First-principles data

According to DFT-r2SCAN, Mg5La4 in I4/mmm, No. 139 has a total magnetic moment per atom of 0.00 μB/atom. At the r2SCAN+rVV10 level, Sn2Tl2CsCl7 in Imm2, No. 44 shows an electron effective mass for density of states calculations of 3.0 m_e, a 300 K effective density of conduction-band states NC of 1.3e+20 per cm³, a splitting between the lowest and second-lowest conduction bands of 0.00 eV, a hole effective mass of 0.61 m_e, a density of states effective mass of holes of 2.2 m_e and an effective density of states for holes at T = 300 K of 8e+19 per cm³. According to r2SCAN with spin–orbit coupling, electrons in BiAs2S4 in P1 (remark: The undoped crystal's own electrons and holes change the coefficient by 10 μV/K or more up to 10¹⁸ per cm³ at 900 K, and the second set's often at heavier doping and lower temperature too. Those values hang on the gap, and on giving electrons and holes the same relaxation time. r2SCAN usually makes a gap too narrow. HSE06 gives these bands a gap of 1.36 eV) has a maximum S²σ/τ at 300 K of 6.5 ×10¹⁰ W/(m K² s), a maximum S²σ/τ at 600 K of 13 ×10¹⁰ W/(m K² s) and a maximum S²σ/τ at 900 K of 17 ×10¹⁰ W/(m K² s). According to TPSS, In5Sr in P6/mmm, No. 191 (+2.25% shear deformation between [11-20] and [0001]) has a near-Fermi-level density of states (DOS, window half-width ≈ 0.2 eV) of 0.492 states/eV per atom. According to DFT-r2SCAN, SrO2 in P42/mnm has an electron effective mass for density of states calculations of 11 m_e, a 300 K effective density of conduction-band states NC of 9.4e+20 per cm³, a splitting between the lowest and second-lowest conduction bands of 0.00 eV, a hole effective mass of 2.7 m_e, a density of states effective mass of holes of 10 m_e and an effective density of states for holes at T = 300 K of 8.1e+20 per cm³. At the r2SCAN+U level, a neutral oxygen-site vacancy (V_O) in CrVO4-type titanium(III) phosphate in Cmcm, No. 63 (8f position, fractional coordinates 0, 0.24, 0.05, oxygen-rich environment) shows a formation enthalpy of 4.95 eV. According to DFT-r2SCAN, MnTmGe in P-62m, No. 189 has a Drude plasma energy ħΩ_p of 1.49 eV, a Fermi velocity vF (rms) of 1.50 ×10⁵ m/s, a ρ0λ product of 36.7 ×10⁻¹⁶ Ω m², a plasma frequency along the direction where it is lowest of 0.94 eV, a largest principal plasma frequency of 2.21 eV and a resistivity–mean free path product along the best axis of 17.6 ×10⁻¹⁶ Ω m². According to DFT-PBEsol, Sn3Fe2La9 in P-3m1, No. 164 has an atomic volume of 28.7 Å³ per atom. According to r2SCAN+U, Ti3O4 in Fmm2, No. 42 has an electron mass parallel to the c-axis of 0.46 m_e, an effective mass of electrons along the crystallographic a axis of 0.79 m_e and an electron effective mass along b of 0.90 m_e. At the DFT-r2SCAN level, NiPtCo2Fe2 in P6mm, No. 183 (superlattice with a 1 + 1 repeat) shows a total magnetic moment per atom of 1.78 μB/atom. According to DFT-r2SCAN, Hf2TiN in Immm has a superconducting Tc for a Coulomb pseudopotential of 0.10 of 0.19 K and a superconducting Tc for a Coulomb pseudopotential of 0.16 of 0.00 K. At the DFT-r2SCAN level, IrYB4 in I4/mmm, No. 139 shows a D(EF) of 0.14 per eV per atom. According to DFT-r2SCAN, ScNb4Ru5 in P4/mmm has an elastic constant C11 of 261 GPa, an elastic constant C12 of 194 GPa, an elastic constant C13 of 202 GPa, an elastic constant C33 of 254 GPa, an elastic constant C44 of 71.3 GPa and an elastic constant C66 of 71.1 GPa. According to r2SCAN+rVV10 with HSE06 band edges, rhombohedral perovskite-type LaAlO3(10−14) with a Rh(111) overlayer has an n-type barrier height of 2.09 eV. At the DFT-PBEsol level, TiSiGe in P2/c, No. 13 ((010)-plane biaxial strain: -3%) shows a near-Fermi-level density of states (DOS, window half-width ≈ 0.4 eV) of 0.371 states/eV per atom, a strain energy of 28.56 meV atom⁻¹ and a mean biaxial stress (tension positive) of -11.06 GPa. At the DFT-HSE06 level, a substitutional promethium impurity at the calcium site (Pm_Ca) in calcium indate in Fd-3m, No. 227 (remark: further charges may be stable; 4f levels left out) shows an E(+/0) - E_VBM of 3.51 eV and an E_CBM - E(+/0) of 0.05 eV.